PbCdSe₂ (space group No. 123) by PET-OMat-S (machine-learned potential) → unit-cell volume (4 atoms) 108.2 Å³
PbFeO₄B (space group No. 62) by HSEsol → unit-cell volume (28 atoms) 346.4 Å³
Al₆AuDy₂Si₄ (space group No. 166) by r2SCAN → unit-cell volume (hexagonal axes) 761.7 Å³, number of atoms in the cell 39
LaNb3O9 (space group C2/m) by r2SCAN → unit-cell volume (52 atoms) 735.3 Å³, volume per atom 14.14 Å³
Ti₂CdMgO₆ (space group No. 146) by PBE → unit-cell volume (hexagonal axes) 339.6 Å³, number of formula units Z 3, volume per atom 11.32 Å³
NbMoRuC (space group P-6m2) by r2SCAN+D3(BJ)-ATM → unit-cell volume (Z = 2) 105.8 Å³
AlCo₉Ti₂ (space group No. 123) by r2SCAN → unit-cell volume (Z = 1) 138.4 Å³
BaSr3Zn2 (space group P4mm) by r2SCAN → unit-cell volume 233.2 Å³, number of formula units Z 1
Al₄Ga₃CuCa₂ (space group No. 115) by r2SCAN → unit-cell volume 192.2 Å³, number of formula units Z 1, volume per atom 19.22 Å³
strontium titanium trioxide (space group No. 99) by MACE-MPA-0 (machine-learned potential) → unit-cell volume 61.72 Å³, number of atoms in the cell 5
Mo₅Te₂Se₆ (space group No. 64) by r2SCAN+D4 → unit-cell volume (Z = 4) 1128 Å³
RhNaTe₂ (space group No. 164) by PBEsol → unit-cell volume 98.89 Å³, number of formula units Z 1, volume per atom 24.72 Å³
AlIn₂P₂Sb (space group No. 156) by PBEsol → unit-cell volume 158.7 Å³, number of atoms in the cell 6
AgAl (space group No. 156) by r2SCAN → unit-cell volume (4 atoms) 66.23 Å³
Mo₃NbS₈ (space group No. 187) by GFN1-xTB (tight binding) (remark: doubtful: it relaxed to a cell whose proportions differ from the given one's by over 8%) → unit-cell volume 208.6 Å³, number of formula units Z 1
Hf3AlC2 MAX phase (space group P63/mmc) by r2SCAN+rVV10 → unit-cell volume 181.7 Å³, number of formula units Z 2
SiC₃O₈ (space group No. 5) by PBEsol → unit-cell volume 239.7 Å³, number of atoms in the cell 24
Lu₂LiPS₂ (space group No. 164) by r2SCAN+rVV10 → unit-cell volume (Z = 1) 118.6 Å³
PtCoCuAl (space group P4mm) by PBE → unit-cell volume 51.81 Å³, number of formula units Z 1
Ge2Si (space group Imm2) by r2SCAN → unit-cell volume 263.1 Å³, number of atoms in the cell 12
Ca2AgGaTe4 (space group P21/m) by r2SCAN+rVV10 → unit-cell volume (Z = 2) 497.0 Å³, volume per atom 31.06 Å³
Pb₅Si₂C (space group No. 35) by r2SCAN → unit-cell volume (16 atoms) 437.5 Å³
TlAl₃B₄O₁₂ (space group No. 155) by r2SCAN → unit-cell volume (hexagonal axes) 537.0 Å³, number of formula units Z 3
spinel zinc thioindate by r2SCAN+rVV10 → unit-cell volume (56 atoms) 1191 Å³
K3PrPm2O6 (space group C2/m) by r2SCAN → unit-cell volume 423.6 Å³, number of formula units Z 2, volume per atom 17.65 Å³
CaY4Si3O13 (space group P63) by r2SCAN → unit-cell volume 513.7 Å³, number of formula units Z 2
HfSi₃O₈ (space group No. 42) by PBEsol → unit-cell volume (Z = 4) 981.0 Å³
lithium metavanadate (space group No. 14) by r2SCAN+U → unit-cell volume (Z = 8) 466.4 Å³
Ga₂In₃P₄As (space group No. 119) by PET-OMAD-S+D3(BJ) (machine-learned potential) → unit-cell volume 460.6 Å³, number of formula units Z 2, volume per atom 23.03 Å³
RhOsLa₂As₂O₂ (space group No. 115) by r2SCAN → unit-cell volume 145.7 Å³, number of formula units Z 1
AlSc₂In₂N₅ (space group No. 160) by PET-OMat-S (machine-learned potential) → unit-cell volume (hexagonal axes, 30 atoms) 345.3 Å³, volume per atom 11.51 Å³
Cd₃Ca₂Se₄Te (space group No. 8) by SevenNet-l3i5 (machine-learned potential) → unit-cell volume 522.1 Å³, number of formula units Z 2